r²SCAN+rVV10 with HSE06 band edges run on orthorhombic AsCdPSn in I212121, no. 24, Sb on the Sn site (Sb_Sn), at the chemical potential limit most favorable to the defect finished: formation energy with Fermi level in mid gap = 0.71 eV
r²SCAN with HSE06 band edges run on orthorhombic BeGeN2 in Pna21, no. 33, Ge vacancy (V_Ge), μi fixed by the host's decomposition phases (remark: further charges may be stable) finished: formation energy with Fermi level in mid gap = 6.63 eV